[r²SCAN] tetragonal Ca₁₀FGe₆ (space group I4̄2m, #121): EFG tensor eigenvalue V_zz for F = 0.86 ×10²¹ V/m², fluorine electric field gradient (EFG) asymmetry parameter = 0.00
[r²SCAN] monoclinic Ag₂In₂Se₃Te (space group C2, #5), gallium on the indium site (Ga_In), substituted fraction x = 1/8: a = 13.46 Å, b-axis length = 6.190 Å, lattice parameter c = 6.265 Å, average of the 4 shortest interatomic distances from the doping site = 2.491 Å, per-atom volume change ΔV/V_0 = -1.375 %
[r²SCAN] monoclinic BaLa₂O₇Ru (space group P2₁/c, #14): E_above_hull = 0.0 meV/atom, atomization energy per atom = 5.99 eV per atom, crystal density = 6.60 g cm⁻³
[HISS] trigonal Hf₃N₆VZr₂ (space group P3m1, #156), biaxial ε_∥ = -1%, (0001) plane: atomic volume = 11.0 Å3/atom
[r²SCAN with HSE06 band edges] Ba3(PO4)2 (space group R-3m), N on O's site, site 18h at 0.15 0.85 0.57: (+/0) defect level above the top of the valence band = 1.24 eV, (+/0) defect level below the bottom of the conduction band = 5.76 eV, (0/-) defect level above the top of the valence band = 2.82 eV, (0/-) defect level below the bottom of the conduction band = 4.18 eV
[r²SCAN] Nb3V3Rh2 (space group Pmm2): density of states at the Fermi energy = 0.60 per eV per atom
[r²SCAN] tetragonal AlCaLaO₄ (space group I4mm, #107): one-dimensional rms displacement of Ca atoms at 298 K = 0.082 Å, one-dimensional rms displacement of La atoms at 298 K = 0.062 Å, one-dimensional rms displacement of Al atoms at 298 K = 0.064 Å, one-dimensional rms displacement of O atoms at 298 K = 0.082 Å
[r²SCAN] orthorhombic Ga₅Ru₆Sc (space group Cmmm, #65): rigidity modulus = 96.4 GPa, E-modulus = 250 GPa, Poisson's ratio = 0.30, crystal density = 9.93 g cm⁻³, bulk modulus = 204 GPa, A^U = 0.15